| Compound | Space group | Case | Functional | Remark | Result |
|---|---|---|---|---|---|
| trigonal CdZn$_2$Se$_2$Te | P3m1 | - | PET-OMat-S+D3(BJ) (machine-learned potential) | - | ΔH$_f$ -0.48 eV per atom |
| In2GeTe | I-42d | holes | HSE06 + SOC | - | Seebeck coefficient S at T = 900 K and doping concentration 1e+18 cm⁻³ -56 μV K⁻¹; Seebeck coefficient S at T = 900 K and doping concentration 1e+19 cm⁻³ 366 μV K⁻¹; Seebeck coefficient S at T = 900 K and doping concentration 1e+20 cm⁻³ 228 μV K⁻¹; Seebeck coefficient S at T = 900 K and doping concentration 1e+21 cm⁻³ 95 μV K⁻¹ |
| BaNi3 | R-3m | - | SevenNet-l3i5 (machine-learned potential) | - | VRH shear modulus G 31.91 GPa; Young's modulus E in the Hill approximation 86.55 GPa; elastic stiffness c11 192.7 GPa; elastic stiffness c12 79.06 GPa; elastic stiffness c13 44.30 GPa; elastic stiffness c33 186.2 GPa |
| rhombohedral BaCo$_3$(CO$_3$)$_4$ | R3 | - | r2SCAN+U | Some of its fitted couplings may be false, so none of these values can be relied on | Curie-Weiss temperature θ$_{CW}$ -6.8 K |